Calculated properties

Formula & Space group & System & Method & Remark & Result \\
\hline
Ca2MgPd3Ge4 & P-4m2 & - & DFT-r2SCAN & - & bulk modulus 86 GPa \\
η6-Cu₅Sn₄ & C2 & - & DFT-r2SCAN & - & states at Fermi level with spin-orbit coupling 0.32 per eV per atom \\
tetragonal W₂Ru₅GaB₂ & P4/mbm & - & DFT-r2SCAN & - & interband ε2 (0.5 eV) 36; interband ε2 (0.75 eV) 21; interband ε2 (1 eV) 18; interband ε2 (1.25 eV) 30; interband ε2 (1.5 eV) 32; interband ε2 (2 eV) 27 \\
cubic CaYZnGa & F4̄3m & - & DFT-r2SCAN & - & electrons per atom (filled shells, Ga 4p) 3.0; band centre from the Fermi level (filled shells, Ga 4p) -1.68 eV \\
rhombohedral Mo₆Fe₇ (011̄2) surface & R3̄m & outermost layer Mo₂Fe₂, subsurface Fe, Mo, Fe, Mo, Fe, Mo₂Fe₂ and MoFe₂ & DFT-r2SCAN & - & tensile surface stress averaged over directions 1.5 N/m \\
tetragonal Ca₂CoIr₃Ge₄ & P4̄m2 & - & DFT-r2SCAN & metallic, and in good metals electrons carry most of the heat & bulk over shear modulus 3.33; longitudinal sound speed 4.39 km/s; transverse sound speed 2.03 km/s; mean sound speed 2.29 km/s; Debye temperature 262 K; minimum lattice thermal conductivity 0.70 W/(m K) \\
cubic Y₂O₃ & - & substitutional Hf impurity at the Y site next to interstitial H (Hf(Y)–Hᵢ) & DFT-HSE06 & - & net spin moment (charge +2) 0 μB; net spin moment (charge 0) 0 μB; net spin moment (charge -1) 1 μB \\
tetragonal Co₅Al₄Ge & P4/mmm & +1% uniaxial deformation along [001] & DFT-r2SCAN & - & volume 11.5 Å³ per atom \\